tetragonal MgSc$_2$La in P4mm, #99 by r²SCAN -> slope of ln(magnetic moment) vs. ln(volume) 0.20, modulus of hydrostatic compression 42.6 GPa
wurtzite GaN, complex of gallium-site boron and gallium-site carbon (B$_\text{Ga}$–C$_\text{Ga}$) by HSE06 -> association energy (energy released on pairing) for p-type limit, E$_F$ = E$_v$ 0.99 eV, association energy (energy released on pairing) for E$_F$ = E$_v$ + E$_g$/2 0.61 eV, association energy (energy released on pairing) for n-type limit, E$_F$ = E$_c$ 0.61 eV, association energy (energy released on pairing) for neutral pair from neutral constituents 0.61 eV
YOF in Pnma by r²SCAN shifted to the HSE06 gap -> threshold energy for direct absorption of 1 per micrometer 7.25 eV, calculated E$_{onset}$ − E$_g$ 0.04 eV, threshold energy for direct absorption of 10 per micrometer 7.39 eV, optical absorption coefficient for vertical transitions at a wavelength of 589 nm 0.00 per μm, theoretical maximum power conversion efficiency of a 0.5 μm thick solar cell from direct absorption 0.0 %
orthorhombic Al$_6$Co$_2$Nb in Fmmm, #69 by GGA-PBEsol -> V/N 14.0 Å3/atom